First-principles data

## GeO₂/TeO₂-doped HfO₂ glass (5 mol% GeO₂ and 5 mol% TeO₂)
r2SCAN+rVV10 results
remark: a learned potential made the glass
S_vib(300 K): 2.44 k_B per atom
zero point energy E_ZP: 67.9 meV atom⁻¹

## HfNi₆Ge₆ [P6/mmm, #191]
PBEsol+DMFT results
electronic specific-heat coefficient γ: 23.01 mJ/(mol K²)

## CrCoIr₂ [Pmm2, #25]
r²SCAN results
hull distance: 113 meV atom⁻¹
cohesive energy: 5.69 eV atom⁻¹
density of states at the Fermi level: 0.73 per eV per atom
band-structure Sommerfeld coefficient γ_band: 6.92 mJ/(mol K²)
mass density: 15.82 g/cc
SOC-corrected formation energy: -0.078 eV atom⁻¹

## Y₂Pt₂In [Cmmm, #65]
r²SCAN results
hull distance: 62 meV atom⁻¹
cohesive energy: 5.55 eV atom⁻¹
density of states at the Fermi level: 0.47 per eV per atom
band-structure Sommerfeld coefficient γ_band: 5.55 mJ/(mol K²)
mass density: 9.96 g/cc
SOC-corrected formation energy: -1.130 eV atom⁻¹

## Th3P4-type Nd₃Se₄
r2SCAN+rVV10 results
hull distance: 29 meV atom⁻¹
density of states at the Fermi level: 0.70 per eV per atom
band-structure Sommerfeld coefficient γ_band: 11.48 mJ/(mol K²)
mass density: 7.07 g/cc

## Ca₃Cu₂Ga₃ [Cmcm, #63]
r²SCAN results
hull distance: 20 meV atom⁻¹
cohesive energy: 3.22 eV atom⁻¹
density of states at the Fermi level: 0.56 per eV per atom
band-structure Sommerfeld coefficient γ_band: 10.64 mJ/(mol K²)
mass density: 4.52 g/cc

## ordered Ta₀.₅Nb₀.₅Al₃ [P4/mmm, #123], 1 + 1 superlattice
PBEsol+DMFT results
remark: doubtful: the result may have an error that comes from the set-up or the analysis
electronic specific-heat coefficient γ: 1.556 mJ/(mol K²)

## ScVPt₆ [P4/mmm, #123]
r²SCAN results
hull distance: 2 meV atom⁻¹
cohesive energy: 6.17 eV atom⁻¹
density of states at the Fermi level: 0.58 per eV per atom
band-structure Sommerfeld coefficient γ_band: 10.96 mJ/(mol K²)
mass density: 17.22 g/cc
SOC-corrected formation energy: -0.798 eV atom⁻¹

## Mn2Ni3Ga [P-3m1]
r²SCAN results
hull distance: 16 meV atom⁻¹
cohesive energy: 4.22 eV atom⁻¹
density of states at the Fermi level: 0.75 per eV per atom
band-structure Sommerfeld coefficient γ_band: 10.56 mJ/(mol K²)
mass density: 8.11 g/cc

## YCoGa [C2/m, #12]
r²SCAN results
hull distance: 94 meV atom⁻¹
cohesive energy: 4.31 eV atom⁻¹
density of states at the Fermi level: 0.59 per eV per atom
band-structure Sommerfeld coefficient γ_band: 4.20 mJ/(mol K²)
mass density: 6.41 g/cc

## Ti₃GaN [Cmcm, #63], temperature: 300
self-consistent phonons (a learned potential corrected by r2SCAN, on DFT's structure as the potential relaxed it when warm) results
SCPH phonon entropy S_ph(300 K) from an ML potential with an r²SCAN correction: 108.0 J/(mol K)
dynamical stabilization temperature (SCPH, r2SCAN-corrected potential): 0.0 K
anharmonicity score at 300 K for classical nuclei from SCPH with an r²SCAN-corrected ML potential: 0.14

## TaFeSi(100) slab [Pnma, #62], 6.1 Å film
PBEsol+DMFT results
remark: doubtful: the result may owe much to the strain of another method's geometry
electronic specific-heat coefficient γ: 17.262 mJ/(mol K²)